First-principles data

According to r2SCAN, monoclinic Ti₅O in C2/c, no. 15 has a density of 4.75 g/cm^3, a signed distance to the hull of all other phases (positive above) of 12 meV per atom, an atomisation energy per atom of 5.39 eV per atom and a DOS at E_F of 0.64 per eV per atom.

At the r2SCAN level, orthorhombic Y₂BC₃ in Imm2, no. 44 shows a density of 6.063 g/cm^3, a mean nearest-neighbour distance of 1.996 Å, an a of 2.965 Å, a cell parameter along the b axis of 8.130 Å, a c-axis length of 5.106 Å and a mean nearest-neighbour (NN) distance of boron for a coordination number of 3 of 1.719 Å.

At the r2SCAN level, zinc-blende GaAs in F-43m shows a density of 5.28 g/cm^3, a signed distance to the hull of all other phases (positive above) of -454 meV per atom and an atomisation energy per atom of 3.31 eV per atom. Experimentally, it has a density of 5.34 g/cm³ (single crystal) and a cohesive energy of 3.3 eV per atom (zincblende).

At the r2SCAN+rVV10 level, Cd2Zn2TeS3 in C2 shows a density of 5.00 g/cm^3, a signed distance to the hull of all other phases (positive above) of 55 meV per atom and an atomisation energy per atom of 2.98 eV per atom.